Calculated properties

compound & space group & functional & result \\
\hline
InGaS2 & I222 & PBE & unit cell volume 385.4 Å³; number of formula units Z 4 \\
TlTeO2F & Cm & r²SCAN & cell volume 201.7 Å³; number of formula units Z 2; volume per atom 20.17 Å³ \\
Hg5SSe4 & R3m & PET-OMat-S (machine-learned potential) & conventional cell volume (hexagonal axes) 901.2 Å³; number of atoms in the cell 30 \\
cubic NiP2 & Pa-3 & r²SCAN & volume of the unit cell 160.6 Å³; number of formula units Z 4 \\
O5Ta2 & Cmmm & PBEsol & cell volume V 193.7 Å³; number of formula units Z 2; volume per atom 13.84 Å³ \\
PtAuInBi & P3m1 & r²SCAN & volume of the unit cell (Z = 1) 90.96 Å³; volume per atom 22.74 Å³ \\
As3ScW & Cmc2_1 & r2SCAN+rVV10 & unit-cell volume (Z = 4) 365.4 Å³ \\
Al2Ba2O5 & I-42m & PBEsol+D3 & conventional cell volume 246.9 Å³; number of formula units Z 2 \\
Ga7AsSb6 & I-4m2 & PET-OMAD-S (machine-learned potential) & unit cell volume (28 atoms) 773.8 Å³ \\
NTi & - & GFN1-xTB (tight binding) & volume of the unit cell (8 atoms) 73.40 Å³ \\
N2Ti3Zr & Imma & r²SCAN & volume of the unit cell 318.2 Å³; number of formula units Z 4 \\
Ba2O9SrTi3 & Amm2 & PBE & conventional cell volume (30 atoms) 390.4 Å³; volume per atom 13.01 Å³ \\
Al5Cd & Pmma & PET-OMat-S (machine-learned potential) & unit cell volume 220.0 Å³; number of formula units Z 2 \\
CrGaO6V2 & R3 & PBEsol & unit cell volume (hexagonal axes) 289.8 Å³; number of formula units Z 3 \\
Al3CuLa & Fmm2 & SG4 & unit cell volume (20 atoms) 383.8 Å³ \\
B4Co4N3Y3 & I4/mmm & r²SCAN & unit cell volume (28 atoms) 301.8 Å³ \\
Ag3O & P-31m & HSE06 & cell volume (8 atoms) 124.3 Å³ \\
Ni2SbSn & Pmma & r2SCAN+rVV10 & conventional cell volume 134.3 Å³; number of atoms in the cell 8; volume per atom 16.79 Å³ \\
HfTe2 & P-3m1 & r2SCAN+rVV10 & unit-cell volume (3 atoms) 92.77 Å³ \\
PdTaTe5 & Cmcm & r2SCAN+D3(BJ) & volume of the conventional unit cell (Z = 4) 779.5 Å³ \\
HgZnSeTe & P3m1 & r²SCAN & unit-cell volume 115.5 Å³; number of formula units Z 1 \\
AgI & P-3m1 & r2SCAN+D4 & cell volume V (4 atoms) 130.0 Å³ \\
OSiZr3 & Cmcm & r²SCAN & unit cell volume (20 atoms) 330.0 Å³ \\
AgGaPo2 & P3m1 & r2SCAN+rVV10 & unit cell volume 135.7 Å³; number of atoms in the cell 4 \\
ordered ZnS0.25Se0.5Te0.25 & P3m1 & r2SCAN+rVV10 & volume of the unit cell 184.2 Å³; number of atoms in the cell 8 \\
BiCsK2 & Fm-3m & r²SCAN & unit cell volume 679.6 Å³; number of atoms in the cell 16 \\
A15 AuZr3 & - & AM05 & volume of the unit cell 161.5 Å³; number of atoms in the cell 8 \\
RaUO4 & Pbcm & r2SCAN+U & cell volume V 406.8 Å³; number of atoms in the cell 24; volume per atom 16.95 Å³ \\
α-SSn & - & B3LYP & unit-cell volume 245.5 Å³; number of atoms in the cell 8 \\
Sc4AgNi2Zn & R-3m & r2SCAN+rVV10 & conventional cell volume (hexagonal axes, 24 atoms) 412.7 Å³ \\
BaPoO3 & Imma & r²SCAN & conventional cell volume 339.2 Å³; number of formula units Z 4 \\
CaS3Sn2 & P-3m1 & r²SCAN & unit cell volume 146.8 Å³; number of atoms in the cell 6 \\